DFT results

According to optB88-vdW, Mg2Ge3S3Se2 in R-3m has a formation energy of -0.80 eV/atom. According to r²SCAN, Cu2SiP2 in I-42d has a formation energy of -0.14 eV/atom. At the r2SCAN+U level, UNiPbO6 in P312 shows a formation energy of -1.99 eV/atom. At the r²SCAN level, Pt8Ge2B in C2/m shows a formation energy of -0.23 eV/atom. At the MACE-MPA-0 (machine-learned potential) level, Pt8IrMo in P4/m shows a formation energy of -0.13 eV/atom. At the r²SCAN level, Al5Ru6Ta in Cmmm shows a formation energy of -0.76 eV/atom. At the r2SCAN+U level, AlCoCuO4 in P41 shows a formation energy of -1.85 eV/atom. According to optB86b-vdW, Cu2YLi2Te4 in P-3m1 has a formation energy of -0.76 eV/atom. According to TM, GeZrO3 in Pm-3m has a formation energy of -2.12 eV/atom. According to r2SCAN+SOC, CsYCdCl6 in P312 has a formation energy of -2.18 eV/atom. At the r²SCAN level, WVSi2 in Pmn21 shows a formation energy of -0.37 eV/atom. At the r²SCAN level, Rb3LiPb2F9 in P-3m1 shows a formation energy of -2.68 eV/atom. At the r²SCAN level, hexagonal ReB2 shows a formation energy of -0.46 eV/atom. According to r²SCAN, NiCo3 in Pm-3m has a formation energy of -0.01 eV/atom. At the r²SCAN level, IrSr3LiO6 in C2/c shows a formation energy of -2.35 eV/atom. According to rMS-RPBEl, a free-standing 2D crystal of NiPtS4 in P2/m (number of layers: 1) (remark: doubtful: it includes the strain energy of another functional's geometry) has a formation energy of -0.22 eV/atom. According to r²SCAN, Au6CuCa3Ge4 in Imm2 has a formation energy of -0.51 eV/atom. According to HSE06, AgNa2AsS4 in I-4 has a formation energy of -0.61 eV/atom. According to r²SCAN, MoLuO3 in Immm has a formation energy of -2.80 eV/atom. According to rev-vdW-DF2, Zn3MgO4 in I4/mmm (remark: doubtful: it includes the strain energy of another functional's geometry) has a formation energy of -1.85 eV/atom. According to revPBE+D3, PbSiO3 in P2/c has a formation energy of -2.13 eV/atom. In the lab, it shows a formation enthalpy of -273.83 kcal/mol (alamosite). According to HSE06+D3(BJ), CoFe3S4 in I-42m has a formation energy of -0.03 eV/atom. According to LDA, In2Sc2Sb3F3 in C2 (remark: doubtful: it includes the strain energy of another functional's geometry) has a formation energy of -1.61 eV/atom. According to r²SCAN, Zr2Ca3O7 in Cmc21 has a formation energy of -3.51 eV/atom. At the r²SCAN level, BaSrICl3 in R3m shows a formation energy of -2.70 eV/atom. According to r²SCAN, NiMg3Ca in Cmmm has a formation energy of -0.09 eV/atom. At the BEEF-vdW level, Heusler Ni2VSn in Fm-3m shows a formation energy of -0.11 eV/atom. At the r2SCAN+U level, V12O29 in P-1 shows a formation energy of -2.29 eV/atom. According to r²SCAN, CsC2N3 in P63/m has a formation energy of -0.24 eV/atom. According to r²SCAN, ZnSn3Mg2O6 in Pm (remark: doubtful: it includes the strain energy of another functional's geometry) has a formation energy of -1.81 eV/atom. According to r²SCAN, BiNi2Sc2Sb in Pm has a formation energy of -0.84 eV/atom. At the PET-MAD-S 1.6 (machine-learned potential) level, NaC2N2Br in C2/m shows a formation energy of 0.04 eV/atom.